First-principles data

| Crystal | Space group | Functional | Result |
|---|---|---|---|
| Li3Nb2Mo2Ru4GaGe3 | Cm | HSE06 | theoretical energy band gap 0.0 eV |
| Ca6RuGa2 | P-62m | r²SCAN | g(EF) 0.54 per eV per atom |